DFT results

PET-MAD-S 1.6 (machine-learned potential) gives CaB6 (Pm-3m) a cell volume (Z = 1) of 70.37 Å³.
r²SCAN+U gives Mn2(BF4)F3 (C2) a unit cell volume (20 atoms) of 255.8 Å³.
r2SCAN predicts that LaScIr (P4/nmm, #129) has a volume of the unit cell of 143.0 Å³ and a number of formula units Z of 2.
PBEsol gives CuAgCd₄Ga₂Se₈ (Pm, #6) a unit cell volume (16 atoms) of 407.8 Å³ and a volume per atom of 25.49 Å³.
LDA predicts that InGa₃Al₂N₆ (P3m1, #156) has a unit cell volume (Z = 1) of 137.9 Å³ and a volume per atom of 11.49 Å³.
MACE-MPA-0 (machine-learned potential) predicts that BaGd2O3 (P-3m1) (remark: not the ground state) has a conventional cell volume of 102.5 Å³, a number of formula units Z of 1 and a volume per atom of 17.08 Å³.
r2SCAN gives Tl₂Pb₂BeO₄ (C2, #5) a cell volume V of 338.8 Å³ and a number of atoms in the cell of 18.
r2SCAN gives Nb₂NiPd (P4/mmm, #123) a unit cell volume of 60.28 Å³ and a number of atoms in the cell of 4.
r²SCAN+rVV10 gives magnesium indium selenide (P1̄, #2) a unit cell volume of 763.6 Å³, a number of formula units Z of 4 and a volume per atom of 27.27 Å³.
PBEsol gives ScPb₂TaS₆ (Fm3̄m, #225) a conventional cell volume of 904.1 Å³ and a number of formula units Z of 4.
r2SCAN predicts that La2Rh3Ir3B4 (P6/mmm) has a conventional cell volume (Z = 1) of 165.5 Å³ and a volume per atom of 13.79 Å³.
PBE0 predicts that Cd₂Zn₃S₄Se (I4̄m2, #119) has a conventional cell volume of 451.5 Å³ and a number of atoms in the cell of 20.